DFT results

Compound  Space group  System  Method  Effective plasma frequency ωp from the DMFT optical spectral weight below 0.5 eV [eV]
tetragonal AsCoNa  P4/nmm, tetragonal  double counting: fixed, bands: r2scan, kelvin: 600, wavelength: 5000  r2SCAN+DMFT at 600 K with no U on the anions and a fixed double counting, paramagnetic, from the conductivity under 0.5 eV  3.45
CoV2S4  C2/m  -  r2SCAN+DMFT at 600 K with no U on the anions and a fixed double counting, paramagnetic, from the conductivity under 0.5 eV  2.97